amorphous Si33As9Te58 by r2SCAN+rVV10 (remark: a learned potential made the glass; this method failed its lab check; its conductivities tend to be low) → Allen-Feldman thermal conductivity at 300 K 0.121 W/(m K), thermal diffusivity at 300 K 0.109 mm²/s
amorphous Al53Y47 oxynitride with 39% N by r2SCAN+rVV10 (remark: a learned potential made the glass; this method failed its lab check; its conductivities tend to be low) → Allen-Feldman thermal conductivity at 300 K 0.910 W/(m K), thermal diffusivity at 300 K 0.403 mm²/s
melt-quenched amorphous Sn–Ga–In–O (18.8 at.% Sn, 10.1 at.% Ga, 7.2 at.% In and 63.8 at.% O) by r2SCAN+rVV10 (remark: a learned potential made the glass; this method failed its lab check; its conductivities tend to be low) → Allen-Feldman thermal conductivity at 300 K 0.841 W/(m K), thermal diffusivity at 300 K 0.335 mm²/s
melt-quenched amorphous Sn–Si–Mg–Ga–O (20.1 at.% Sn, 7.2 at.% Si, 6.8 at.% Mg, 1.8 at.% Ga and 64.1 at.% O) by r2SCAN+rVV10 (remark: a learned potential made the glass; this method failed its lab check; its conductivities tend to be low) → Allen-Feldman thermal conductivity at 300 K 0.771 W/(m K), thermal diffusivity at 300 K 0.324 mm²/s